GAM predicts that NiInAs [#129] has a conventional cell volume (6 atoms) of 110.5 Å³. PBEsol gives NbNO [#12] a unit cell volume (24 atoms) of 320.8 Å³. r2SCAN gives zircon-type TmVO4 a conventional cell volume (Z = 4) of 306.7 Å³. HSE06 predicts that YHS [#187] has a volume of the conventional unit cell (Z = 1) of 45.06 Å³. PBEsol predicts that LiZnN [F-43m] has a unit cell volume of 114.0 Å³ and a number of atoms in the cell of 12. r²SCAN+D3(BJ) predicts that ZrSnPtSe6 [#156] has a unit cell volume of 218.7 Å³ and a number of formula units Z of 1. r²SCAN+rVV10 predicts that Pb6S5 [#12] has a cell volume V of 599.3 Å³, a number of formula units Z of 2 and a volume per atom of 27.24 Å³. LDA gives In2Al5As5Sb2 [R3m] a cell volume (hexagonal axes) of 1072 Å³ and a number of formula units Z of 3. OFR2 gives WPt2 [Immm] a volume of the conventional unit cell of 90.27 Å³ and a number of formula units Z of 2. r²SCAN+rVV10 gives BiAs [#12] a volume of the conventional unit cell (Z = 4) of 228.4 Å³. PBE gives BaSrTiZrO6 [F-43m] a unit cell volume (40 atoms) of 553.1 Å³. r2SCAN predicts that LiCaNb2O6F [I-4m2] has a volume of the conventional unit cell (22 atoms) of 289.5 Å³. r2SCAN gives Hf4IrBi2 [I4/mcm] a cell volume of 653.8 Å³ and a number of atoms in the cell of 28. PBE gives V6Mn2Co4C [#227] a volume of the conventional unit cell (Z = 8) of 1204 Å³. AM05 predicts that kalsilite KAlSiO4 [#159] has a cell volume (Z = 2) of 204.8 Å³. r2SCAN gives Eu3GaO [#63] a unit cell volume of 486.6 Å³ and a number of formula units Z of 4. PBEsol gives KSbO3-type Bi3Os3O11 a volume of the unit cell of 809.2 Å³ and a number of formula units Z of 4. r²SCAN+U predicts that CaCo2O4 [#10] has a cell volume (7 atoms) of 74.27 Å³. r2SCAN gives Sr2CoZnN [P4/mmm] a cell volume of 105.9 Å³, a number of atoms in the cell of 5 and a volume per atom of 21.17 Å³. r2SCAN gives hexagonal RbZnF3 [P63/mmc] a unit cell volume of 432.6 Å³ and a number of formula units Z of 6. r²SCAN+rVV10 predicts that Rb3KAu2Bi2 [#6] has a conventional cell volume (8 atoms) of 297.6 Å³ and a volume per atom of 37.20 Å³. PBE gives Ga2B3N3P2 [#8] a cell volume V (20 atoms) of 209.6 Å³. r2SCAN gives LaPdSn [#189] a cell volume (Z = 3) of 216.4 Å³. r²SCAN+U predicts that Cu3InO6 [#65] has a conventional cell volume (20 atoms) of 208.2 Å³.